AlCuS2 (R3m, rhombohedral); HSE06+D3; cell volume (hexagonal axes, Z = 3): 216.8 Å³
NbSe4V (P2/m, monoclinic); r2SCAN+rVV10; cell volume (Z = 1): 132.2 Å³
O3PbSi (Pnma, orthorhombic); r2SCAN; cell volume (Z = 4): 304.8 Å³; volume per atom: 15.24 Å³
Cs2I6NePd (Fm-3m, cubic); r2SCAN+rVV10; cell volume: 1556 Å³; number of atoms in the cell: 40
CO6Si2 (C2, monoclinic); MACE-MPA-0+D3(BJ) (machine-learned potential); cell volume (18 atoms): 188.2 Å³
cubic CsPbCl3 (Pm-3m); LDA; cell volume: 167.7 Å³; number of formula units Z: 1; volume per atom: 33.53 Å³
AsLaSb (P-6m2, hexagonal); optB88-vdW; cell volume (3 atoms): 84.94 Å³; volume per atom: 28.31 Å³
HfTiSi8C10 (Cm); MACE-MPA-0 (machine-learned potential); cell volume: 452.1 Å³; number of atoms in the cell: 40
L12 MgPt3; PET-MAD-S 1.6 (machine-learned potential); cell volume (4 atoms): 60.69 Å³; volume per atom: 15.17 Å³
AsGa3InN3 (Cm, monoclinic); LDA; cell volume: 234.2 Å³; number of formula units Z: 2; volume per atom: 14.64 Å³
AlGa2N2Sb (P3m1, trigonal); PBEsol; cell volume (Z = 1): 93.96 Å³; volume per atom: 15.66 Å³
Ge2Pd2Sr (I4/mmm, tetragonal); r2SCAN; cell volume: 199.2 Å³; number of atoms in the cell: 10
Ga2MgPt4Sc (P4/mmm, tetragonal); r2SCAN; cell volume (8 atoms): 124.6 Å³
NaFeS2 (Pna21); r2SCAN; cell volume (Z = 4): 368.2 Å³; volume per atom: 23.01 Å³
TiZrMoSi6 (P2); r2SCAN; cell volume: 131.3 Å³; number of formula units Z: 1; volume per atom: 14.59 Å³
HfTaSe4 (C2/m); r2SCAN+rVV10; cell volume (12 atoms): 281.9 Å³
Ga4LaMg2Ni4Y (C2/m, monoclinic); vdW-DF3-opt2; cell volume: 410.1 Å³; number of atoms in the cell: 24; volume per atom: 17.09 Å³
WSO2 (P4/mmm); PET-OMAD-S (machine-learned potential); cell volume (4 atoms): 67.56 Å³; volume per atom: 16.89 Å³
FrNa2TaO4 (I-42m); PBEsol; cell volume (Z = 2): 292.3 Å³
Cu2Li4S3 (Cmcm, orthorhombic); r2SCAN+rVV10; cell volume (Z = 4): 576.7 Å³; volume per atom: 16.02 Å³
Cd4Pb3Sr4Te3 (Cm, monoclinic); PET-OMAD-S (machine-learned potential); cell volume (28 atoms): 888.4 Å³
Br2Cl2KPdRb (P2/m, monoclinic); PBEsol; cell volume (7 atoms): 224.4 Å³
CuMnPd2 (Fm-3m, cubic); r2SCAN; cell volume (Z = 4): 224.7 Å³
AgAu6Zn2 (P-62m, hexagonal); r2SCAN; cell volume: 150.8 Å³; number of atoms in the cell: 9